Computed values

KBiO2 in C2/c, monoclinic / BSE on r2SCAN / O K-edge XLD: 1.44 Mb / Bethe-Salpeter exciton binding energy Eb of the first O 1s absorption peak: 0.0 eV
ordered Ga0.25Al1.75O3 in R-3, rhombohedral / BSE on r2SCAN / O K-edge XLD: 0.98 Mb / Bethe-Salpeter exciton binding energy Eb of the first O 1s absorption peak: -1.9 eV